With LDA, we obtain for FePt2Ni (P4/mmm) (+0.5% biaxial strain in the (001) plane) a DOS within ~0.2 eV of E_F of 1.074 states/eV per atom, a ⟨v_F⟩ of 2.844 10⁵ m/s, a spin polarisation near the Fermi level of -54.24 %, a maximum site-projected spin moment of 2.947 Bohr magnetons, a strain-induced change in total energy of 0.619 meV per atom and an avg. in-plane stress (+ = tension) of 1.651 GPa.

Calculations on a substitutionally disordered alloy of ScRuMn (P6_3/mmc, hexagonal) with r2SCAN yield a mean absolute spin magnetic moment within Sc atomic spheres of 0.06 Bohr magnetons, a mean absolute spin magnetic moment within Ru atomic spheres of 0.08 Bohr magnetons and a mean absolute spin magnetic moment within Mn atomic spheres of 3.29 Bohr magnetons.

Calculations on C15H11N5O (P-1, triclinic) with r2SCAN + spin-orbit coupling yield a spin splitting ΔE_VB of 0.00 meV, a spin-splitting coefficient α_VB of 0.00 eV Å, a conduction band spin-splitting energy of 0.00 meV and a linear spin-splitting coefficient of the conduction band of 0.00 eV Å.

With r2SCAN with HSE06 band edges, we obtain for F_Se in chalcopyrite CuGaSe2 (I-42d, tetragonal) (defect formation energy minimized over growth conditions) a defect formation energy at mid-gap of 1.63 eV.

Calculations on V_Sn in Cu1 Er3 S7 Sn1 (P6_3, hexagonal) with HSE06 (remark: 4f levels left out) yield a (4−/2−) charge transition level above the VBM of 1.89 eV and a (4−/2−) charge transition level below the CBM of 0.59 eV.

With vdW-DF3-opt1, we obtain for AgVO3 (R-3c) (on the lattice of AgTaO3) a calculated energy gap of 0.0 eV.

With r2SCAN, we obtain for Ca1 Cu6 Pd6 (Immm, orthorhombic) a number of 4d electrons per palladium atom in filled states of 9.5, a mean energy of the filled palladium 4d states measured from the Fermi level of -2.56 eV, a number of 3d electrons per copper atom in filled states of 9.8 and a mean energy of the filled copper 3d states measured from the Fermi level of -2.58 eV.

With r2SCAN, we obtain for Ba1 Sr2 Te3 (P-3m1, trigonal) a lowest optical-branch frequency at the BZ center (negative for an imaginary mode) of 59.09 cm⁻¹, a Tr(κ_L)/3 at 300 K of 5.897 W/m·K, a basal-plane (⊥ c) lattice thermal conductivity at T = 300 K of 5.822 W/m·K, a c-axis lattice thermal conductivity at 300 K of 6.047 W/m·K and a κ_l,avg (300 K, no isotope scattering) of 6.081 W/m·K.

Calculations on Al2 Ge1 S4 (P-3m1, trigonal) with r2SCAN+D4 yield a net magnetic moment μ of 0.0 μB/atom.

With HSE06 + spin-orbit coupling, we obtain for holes in the valence band of NASICON-type CaZr4(PO4)6 (remark: The holes are so heavy that they may hop rather than move in bands, which the calculation assumes) a thermoelectric power at 900 K and a carrier density of 1e+18 cm⁻³ of 810 uV/K, a thermoelectric power at 900 K and a carrier density of 1e+19 cm⁻³ of 612 uV/K, a thermoelectric power at 900 K and a carrier density of 1e+20 cm⁻³ of 414 uV/K and a thermoelectric power at 900 K and a carrier density of 1e+21 cm⁻³ of 218 uV/K.

With r2SCAN+U, we obtain for Co2P2O7 (P-1) a band gap pressure coefficient of -5.2 meV/GPa, a calculated slope of E_g versus the natural logarithm of volume of 0.72 eV, a calculated slope of the minimum direct gap vs. ln(V/V_0) of 0.51 eV, a logarithmic derivative of the magnetic moment with respect to volume of 0.05 and a bulk modulus (K) of 138 GPa.

Calculations on Ga1 La1 Pt2 (Pnma, orthorhombic) with r2SCAN yield a number of 4s electrons per gallium atom in filled states of 1.2, a mean energy of the filled gallium 4s states measured from the Fermi level of -7.10 eV, a number of 4p electrons per gallium atom in filled states of 2.2 and a mean energy of the filled gallium 4p states measured from the Fermi level of -3.40 eV.

Calculations on Mn2 Ni2 Pd1 Pt1 (P4/mmm, tetragonal) with r2SCAN yield a ρ_calc of 10.89 g/cm3, a mean nearest-neighbour (NN) spacing of 2.574 angstrom, an a of 2.792 angstrom, a c-axis length of 10.35 angstrom and an average of the 12 shortest interatomic distances from the Mn site of 2.677 angstrom.

Calculations on Mg1 Pd1 Sr4 (C2/c, monoclinic) with r2SCAN yield a plasma energy ħω_p of 2.48 eV, a square root of the mean-square Fermi velocity of 3.40 ×10⁵ m/s, a resistivity–mean free path product (ρλ) of 28.9 ×10⁻¹⁶ Ω m², a min. plasma freq. of 2.29 eV, a max. plasma freq. of 2.66 eV and a ρλ product along the best axis of 25.8 ×10⁻¹⁶ Ω m².

Calculations on Au1 Hf1 Ir1 Sc1 (P4mm, tetragonal) with r2SCAN yield an EFG tensor eigenvalue V_zz for Sc of -0.10 ×10²¹ V/m², an asymmetry parameter η of the Sc EFG tensor of 0.00, a Sc quadrupolar coupling constant C_Q (absolute value) of 0.527 MHz, a frequency of the uppermost Sc NQR line of 0.113 MHz and an asymmetry parameter η of the Hf EFG tensor of 0.00.

With r2SCAN, we obtain for Ba2 Ge2 O7 Zn1 (P-42_1m, tetragonal) a Kurtz–Perry effective second-harmonic generation coefficient d_KP of 0.07 pm/V, a d_max for E(2ω) ∥ E(ω) of 0.09 pm/V and a Miller's rule coefficient Δ of 0.007 pm/V.

Calculations on Cu2 Gd1 O4 Y1 (R-3m, rhombohedral) with HSE06 yield a calculated energy gap of 3.9 eV.

Calculations on Ba1 Cr2 S3 (Cmcm, orthorhombic) with r2SCAN yield a B_0 of 37 GPa.

Calculations on Rb2C6O4Br2·2H2O (P2_1/c, monoclinic) with r2SCAN+rVV10 and r2SCAN yield a hole Fröhlich parameter α_h of 8.37 and a ⟨ħω_LO⟩ of 28 meV.

Calculations on the H4 Na2 O4 Zn1 (010) surface (P2_1/c, monoclinic) (terminated by H over O, OH2, Na and OH, from the bulk band edges) with r2SCAN yield a surface electron affinity of 1.9 eV.

With PBEsol, we obtain for Fe4 Ni1 Pt1 (Cmmm, orthorhombic) ((001) plane strained biaxially by +1.6%) an a of 3.609 angstrom, a b-axis length of 11.41 angstrom, a c-axis length of 3.476 angstrom, a ρ_calc of 11.07 g/cm3, a mean nearest-neighbour (NN) spacing of 2.505 angstrom and a shortest Ni–neighbor distance in the first coordination shell of 2.505 angstrom.

With r2SCAN+rVV10, we obtain for In1 La1 Se5 Sr2 (Cmc2_1, orthorhombic) a total-energy difference E(nonpolar reference) − E(polar) of 77.5 meV per atom.

Calculations on Ca1 Ni2 P2 (P4/nmm, tetragonal) with r2SCAN yield a Ni–P nearest-neighbor distance of 2.25 angstrom and a Ca–P nearest-neighbor distance of 3.00 angstrom.

With r2SCAN+U, we obtain for Ca1 Ni1 O6 Ru1 (C2, monoclinic) (for T = 600 K) a median velocity of phonons carrying heat along the worst-conducting direction of 1.9 km/s and a median τ of heat-carrying phonons along the direction of lowest κ of 3.0 ps.

Calculations on Ho1 Pa1 S4 (P2/m, monoclinic) with r2SCAN+rVV10 yield an electron mass parallel to the b-axis of 3.0 m_e, an electron effective mass m_e* at 2° from the (001) normal of 4.7 m_e and a m_e* at 2° from a of 10 m_e.

With r2SCAN, we obtain for N1 P1 Pu1 Zn1 (R-3m, rhombohedral) a reflectance trough wavelength of 580 nm and a reflectance at the dip of 27 %.

With r2SCAN, we obtain for B6 Co12 Gd1 (R-3m, rhombohedral) an elastic constant C11 of 369 GPa, an elastic constant C12 of 156 GPa, an elastic constant C13 of 127 GPa, an elastic constant C33 of 399 GPa, an elastic constant C44 of 130 GPa and an elastic constant C14 of -21.2 GPa.

With r2SCAN, we obtain for Nb5 W4 (I4/mmm, tetragonal) an elastic constant C11 of 355 GPa, an elastic constant C12 of 164 GPa, an elastic constant C13 of 161 GPa, an elastic constant C33 of 378 GPa, an elastic constant C44 of 54.3 GPa and an elastic constant C66 of 51.5 GPa.

With r2SCAN0, we obtain for LiBa7Ca8O16 (P1) a largest local moment of 0.85 Bohr magnetons and a μ_0M of 0.02 T.

Calculations on As3 La2 Rh6 (P-62m, hexagonal) with r2SCAN yield a μ_0M of 0.051 T and a spin polarisation P(E_F) of 59 %.

With r2SCAN, we obtain for Ca2 Cu1 N1 Rh1 (P4/mmm, tetragonal) an ε_2 at 3 eV excluding the intraband (Drude) term of 6.0 and an ε_2 at 5 eV excluding the intraband (Drude) term of 3.0.

Calculations on the CdSeTe (Te content 6.25%)/ZnTe interface, (001) orientation, at the in-plane lattice constant of ZnTe with HSE06 + spin-orbit coupling yield a CBO (ZnTe relative to CdSe0.9375Te0.0625) of 1.365 eV, a VBO (CdSe0.9375Te0.0625 relative to ZnTe) of -0.665 eV, a calculated E_g(CdSe0.9375Te0.0625) of 1.289 eV and a calculated E_g(ZnTe) of 1.989 eV.